Calculations on Hf3ScSi4 in Pm, no. 6 with DFT (r2SCAN) yield a reflectivity (450 nm) of 43 %, a reflectivity (550 nm) of 48 %, a reflectivity (633 nm) of 51 % and a reflectivity (650 nm) of 52 %. Calculations on Mo3V3Ge2 in R32, no. 155 with DFT (r2SCAN) yield a reflectivity (450 nm) of 60 %, a reflectivity (550 nm) of 61 %, a reflectivity (633 nm) of 61 % and a reflectivity (650 nm) of 61 %. With DFT (r2SCAN), we obtain for GaPtLaCa in Amm2, no. 38 a reflectivity (450 nm) of 44 %, a reflectivity (550 nm) of 49 %, a reflectivity (633 nm) of 59 % and a reflectivity (650 nm) of 61 %. With r2SCAN+rVV10, we obtain for Ag2SbAsTe4 in P2/m, no. 10 a reflectivity (450 nm) of 79 %, a reflectivity (550 nm) of 77 %, a reflectivity (633 nm) of 74 % and a reflectivity (650 nm) of 73 %. Calculations on Ga12TiSc3 in P4/mmm, no. 123 with DFT (r2SCAN) yield a reflectivity (450 nm) of 64 %, a reflectivity (550 nm) of 66 %, a reflectivity (633 nm) of 64 % and a reflectivity (650 nm) of 64 %. Calculations on Ti4Te5S in C2/m, no. 12 with DFT (r2SCAN) yield a reflectivity (450 nm) of 40 %, a reflectivity (550 nm) of 43 %, a reflectivity (633 nm) of 45 % and a reflectivity (650 nm) of 46 %. Calculations on RuScSi2 in Pnma, no. 62 with DFT (r2SCAN) yield a reflectivity (450 nm) of 46 %, a reflectivity (550 nm) of 49 %, a reflectivity (633 nm) of 49 % and a reflectivity (650 nm) of 48 %. Calculations on La8InGa2 in Immm with DFT (r2SCAN) yield a reflectivity (450 nm) of 64 %, a reflectivity (550 nm) of 65 %, a reflectivity (633 nm) of 66 % and a reflectivity (650 nm) of 66 %. Calculations on Ga3YCa in Cmcm, no. 63 with DFT (r2SCAN) yield a reflectivity (450 nm) of 39 %, a reflectivity (550 nm) of 48 %, a reflectivity (633 nm) of 51 % and a reflectivity (650 nm) of 51 %. Calculations on CuSc2Sb4 in P-4m2, no. 115 with DFT (r2SCAN) yield a reflectivity (450 nm) of 54 %, a reflectivity (550 nm) of 52 %, a reflectivity (633 nm) of 53 % and a reflectivity (650 nm) of 54 %. With r2SCAN+U+rVV10, we obtain for NiRb2Br4Cl2 in I4/mmm, no. 139 a reflectivity (450 nm) of 16 %, a reflectivity (550 nm) of 12 %, a reflectivity (633 nm) of 6 % and a reflectivity (650 nm) of 5 %. Calculations on AuNiMg4La2 in Amm2, no. 38 with DFT (r2SCAN) yield a reflectivity (450 nm) of 61 %, a reflectivity (550 nm) of 64 %, a reflectivity (633 nm) of 63 % and a reflectivity (650 nm) of 63 %. With DFT (r2SCAN), we obtain for SnAl2Ga2 in P4/mbm, no. 127 a reflectivity (450 nm) of 90 %, a reflectivity (550 nm) of 91 %, a reflectivity (633 nm) of 92 % and a reflectivity (650 nm) of 92 %. With DFT (r2SCAN), we obtain for HoMn2Si2 in I4/mmm a reflectivity (450 nm) of 47 %, a reflectivity (550 nm) of 48 %, a reflectivity (633 nm) of 50 % and a reflectivity (650 nm) of 51 %. Calculations on CeCm4O10 in I4/mmm, no. 139 with DFT (r2SCAN) yield a reflectivity (450 nm) of 16 %, a reflectivity (550 nm) of 21 %, a reflectivity (633 nm) of 19 % and a reflectivity (650 nm) of 19 %. Calculations on TiNbCrIr in F-43m with DFT (r2SCAN) yield a reflectivity (450 nm) of 63 %, a reflectivity (550 nm) of 63 %, a reflectivity (633 nm) of 66 % and a reflectivity (650 nm) of 67 %.